{"formula": "monoclinic NaLi2Co3O6", "sg": "C2/m, no. 12", "xc": "GGA-PBEsol", "conventional cell volume [Å³]": 202.3, "number of formula units Z": 2}
{"formula": "rhombohedral Sr2PtCo3", "sg": "R-3m, no. 166", "xc": "GGA-PBEsol", "cell volume (hexagonal axes, Z = 3) [Å³]": 309.0}
{"formula": "orthorhombic La2CuSi", "sg": "Pmmm, no. 47", "xc": "MACE-MPA-0 (machine-learned potential)", "remark": "doubtful: it relaxed to a cell whose proportions differ from the given one's by over 8%", "volume of the unit cell (4 atoms) [Å³]": 99.83}
{"formula": "MoP", "sg": "P63/mmc", "xc": "MACE-MPA-0 (machine-learned potential)", "unit cell volume [Å³]": 70.33, "number of atoms in the cell": 4, "volume per atom [Å³]": 17.58}
{"formula": "monoclinic BiSb3Se6", "sg": "Pm, no. 6", "xc": "HSE06+D3(BJ)", "unit cell volume [Å³]": 261.7, "number of formula units Z": 1}
{"formula": "monoclinic Ca2ZrSnP2N2", "sg": "P2/m, no. 10", "xc": "r²SCAN", "unit cell volume [Å³]": 144.3, "number of formula units Z": 1}
{"formula": "hexagonal Sc6CuP2", "sg": "P-62m, no. 189", "xc": "GGA-PBEsol", "cell volume (Z = 1) [Å³]": 166.0}
{"formula": "cubic Ni3CdN", "sg": "Pm-3m, no. 221", "xc": "GGA-PBEsol", "unit-cell volume (5 atoms) [Å³]": 54.75, "volume per atom [Å³]": 10.95}
{"formula": "trigonal CoRh2Al3", "sg": "P-3m1, no. 164", "xc": "GGA-PBE", "cell volume V [Å³]": 77.64, "number of formula units Z": 1}
{"formula": "PbSi3Ge4", "sg": "Pmm2", "xc": "r²SCAN", "conventional cell volume [Å³]": 188.4, "number of atoms in the cell": 8}
{"formula": "rhombohedral MgCoNi3O8", "sg": "R-3m, no. 166", "xc": "CHGNet 0.3.0 (machine-learned potential)", "conventional cell volume (hexagonal axes) [Å³]": 418.4, "number of atoms in the cell": 39}
{"formula": "monoclinic NaSbSe2", "sg": "C2/c, no. 15", "xc": "r2SCAN+rVV10", "volume of the unit cell [Å³]": 422.7, "number of atoms in the cell": 16}
{"formula": "A15 V3Al", "xc": "BEEF-vdW", "cell volume [Å³]": 111.1, "number of atoms in the cell": 8, "volume per atom [Å³]": 13.88}
{"formula": "monoclinic Ba6PtP", "sg": "C2/m, no. 12", "xc": "r2SCAN+rVV10", "conventional cell volume (16 atoms) [Å³]": 827.8}
{"formula": "monoclinic In3AlS6", "sg": "Cm, no. 8", "xc": "r2SCAN+D3(BJ)", "unit cell volume [Å³]": 448.2, "number of formula units Z": 2}
{"formula": "triclinic Tl4In2Cr3Ti3Se16", "sg": "P-1, no. 2", "xc": "r²SCAN", "cell volume V [Å³]": 758.5, "number of atoms in the cell": 28, "volume per atom [Å³]": 27.09}
{"formula": "orthorhombic ZrPdAl", "sg": "Imma, no. 74", "xc": "EAM (force field)", "unit cell volume [Å³]": 217.4, "number of formula units Z": 4, "volume per atom [Å³]": 18.12}
{"formula": "monoclinic Zn2GeSn3O6", "sg": "Cm, no. 8", "xc": "r²SCAN", "unit cell volume [Å³]": 392.4, "number of formula units Z": 2, "volume per atom [Å³]": 16.35}
{"formula": "sphene (CaTiSiO5)", "sg": "C2/c, no. 15", "xc": "optB88-vdW", "cell volume [Å³]": 371.8, "number of formula units Z": 4}
{"formula": "TiNbAu", "sg": "P4/nmm", "xc": "MS1", "unit cell volume (6 atoms) [Å³]": 102.0}
{"formula": "cubic Ti3GaH", "sg": "Pm-3m, no. 221", "xc": "r²SCAN", "volume of the unit cell [Å³]": 65.55, "number of atoms in the cell": 5}
{"formula": "Hf4O", "sg": "Pm-3m", "xc": "r²SCAN", "unit cell volume [Å³]": 90.01, "number of formula units Z": 1}
{"formula": "cubic Rb2NiF6", "sg": "Fm-3m, no. 225", "xc": "GGA-PBE", "unit cell volume [Å³]": 641.4, "number of formula units Z": 4}
{"formula": "La2Li3AlGe4", "sg": "P-4m2", "xc": "r²SCAN", "unit cell volume (10 atoms) [Å³]": 194.1, "volume per atom [Å³]": 19.41}
{"formula": "tetragonal YCo3Si", "sg": "I4mm, no. 107", "xc": "r²SCAN", "unit cell volume (Z = 2) [Å³]": 147.1}
{"formula": "tetragonal Li4Ba4BiSb3", "sg": "I4mm, no. 107", "xc": "SevenNet-0 (machine-learned potential)", "cell volume (Z = 2) [Å³]": 754.7}
{"formula": "orthorhombic Hf4PdZn", "sg": "Cmmm, no. 65", "xc": "r²SCAN", "conventional cell volume (Z = 2) [Å³]": 233.2}
{"formula": "monoclinic Mn3Br8", "sg": "C2/m, no. 12", "xc": "r2SCAN+rVV10", "unit cell volume [Å³]": 592.5, "number of atoms in the cell": 22, "volume per atom [Å³]": 26.93}
{"formula": "rhombohedral BaIrNiCu", "sg": "R3m, no. 160", "xc": "HISS", "volume of the conventional unit cell (hexagonal axes, Z = 3) [Å³]": 248.7}
{"formula": "B4Al4NP7", "sg": "Cm", "xc": "SevenNet-0 (machine-learned potential)", "conventional cell volume (Z = 2) [Å³]": 468.6}
{"formula": "monoclinic In2ScAlO6", "sg": "C2/m, no. 12", "xc": "HSE", "conventional cell volume (20 atoms) [Å³]": 219.8}
{"formula": "orthorhombic Fe5As4", "sg": "Imm2, no. 44", "xc": "GGA-PBEsol", "volume of the unit cell [Å³]": 234.9, "number of formula units Z": 2}